Computed values

We ran PBEsol+DMFT on Ta2Hf3CrN6 (C2/m) (on the lattice of Ta2W3CrN6) and found that its Sommerfeld coefficient is 9.61 mJ/(mol K²).

We ran DFT (r2SCAN) on YRhPd4 (Cmmm) and found that its energy above hull (E_hull) is 130 meV/atom, its crystal binding energy relative to isolated atoms is 4.79 eV per atom, its Fermi-level density of states is 0.77 per eV per atom, its unenhanced Sommerfeld coefficient γ is 10.98 mJ/(mol K²) and its crystal density is 9.80 g/cc.

When PdGaF6 (P-1) is calculated with DFT (r2SCAN), the molar heat capacity at constant volume at 50 K is 26.4 J/(mol K), the molar heat capacity at constant volume at 100 K is 76.0 J/(mol K), the molar heat capacity at constant volume at 200 K is 137.6 J/(mol K), the molar heat capacity at constant volume at 298 K is 164.8 J/(mol K), the molar heat capacity at constant volume at 600 K is 189.6 J/(mol K) and the molar heat capacity at constant volume at 1000 K is 196.0 J/(mol K).

We ran DFT (r2SCAN) on Ba2Pt4CuGe3 (P-4m2) and found that its energy above hull (E_hull) is 67 meV/atom, its crystal binding energy relative to isolated atoms is 4.95 eV per atom, its Fermi-level density of states is 0.51 per eV per atom, its unenhanced Sommerfeld coefficient γ is 12.1 mJ/(mol K²), its crystal density is 10.79 g/cc and its formation enthalpy with spin-orbit coupling is -0.691 eV per atom.